Simulation summary

With r2SCAN+rVV10, we obtain for Pm-3m MgAg(110) on P4mm BaTiO3(110) a d_min (film–substrate) of 1.96 Å and an interfacial dipole shift of 0.513 eV. Calculations on hexagonal Ti (0001) on orthorhombic YF₃ (010) with r2SCAN+rVV10 yield a d_min (film–substrate) of 2.05 Å and an interfacial dipole shift of 1.22 eV. With r2SCAN+rVV10, we obtain for hexagonal Ti (0001) on hexagonal Si₃N₄ (101̄0) a d_min (film–substrate) of 2.16 Å and an interfacial dipole shift of -0.416 eV. Calculations on cubic Ag (111) on cubic K₂PtCl₆ (111) with r2SCAN+rVV10 yield a d_min (film–substrate) of 2.65 Å and an interfacial dipole shift of -0.644 eV. With r2SCAN+rVV10, we obtain for hexagonal Ti₂GaN (0001) on rhombohedral NdAlO₃ (101̄1) a d_min (film–substrate) of 2.03 Å and an interfacial dipole shift of 1.63 eV. With r2SCAN+rVV10, we obtain for cubic ScSb (100) on cubic ZnS (100), fit 2 a d_min (film–substrate) of 2.57 Å and an interfacial dipole shift of -0.347 eV. Calculations on cubic HoMg (110) on rhombohedral BaGeF₆ (112̄0) with r2SCAN+rVV10 yield a d_min (film–substrate) of 2.00 Å and an interfacial dipole shift of 0.548 eV. Calculations on cubic Pb (100) on orthorhombic GeAsSe (001) with r2SCAN+rVV10 yield a d_min (film–substrate) of 3.45 Å and an interfacial dipole shift of -0.489 eV. With r2SCAN+rVV10, we obtain for cubic CoSi (111) on cubic K₂Se (111) a d_min (film–substrate) of 2.34 Å and an interfacial dipole shift of 2.92 eV. With r2SCAN+rVV10, we obtain for cubic Mo (111) on cubic CeO₂ (111) a d_min (film–substrate) of 1.94 Å and an interfacial dipole shift of -0.49 eV. With r2SCAN+rVV10, we obtain for C2/m NbAs2(10-1) on P63/mmc BaAgP(10-10) a d_min (film–substrate) of 2.43 Å and an interfacial dipole shift of 1.31 eV. Calculations on orthorhombic Cu₃Al (001) on tetragonal Ga₂AsP (100) [zincblende (110)] with r2SCAN+rVV10 yield a d_min (film–substrate) of 2.23 Å and an interfacial dipole shift of 0.20 eV. Calculations on orthorhombic Zr₃AlN (010) on rhombohedral GaGeTe (0001) with r2SCAN+rVV10 yield a d_min (film–substrate) of 2.87 Å and an interfacial dipole shift of -0.73 eV. With r2SCAN+rVV10, we obtain for Fm-3m Cu(100) on Fm-3m CaO(100) a d_min (film–substrate) of 2.16 Å and an interfacial dipole shift of 2.18 eV. With r2SCAN+rVV10, we obtain for cubic VIr₃ (100) on cubic SrTiO₃ (100) a d_min (film–substrate) of 1.96 Å and an interfacial dipole shift of 0.843 eV. With r2SCAN+rVV10, we obtain for trigonal Ag₂F (011̄1) on tetragonal Bi₂O₂Se (101) a d_min (film–substrate) of 2.36 Å and an interfacial dipole shift of 0.888 eV.